Computed values

Task: estimate the DFT (r2SCAN) result for Hf$_{5}$Hg$_{2}$B$_{8}$ (P$\bar{3}$m1).
Answer: magnetic moment 0.00 μB per atom

Task: estimate the DFT (LDA) result for hexagonal tungsten monocarbide (+2.4% uniaxial strain along [0001]).
Answer: lowest optical phonon at the zone centre (negative if imaginary) 549.5 cm⁻¹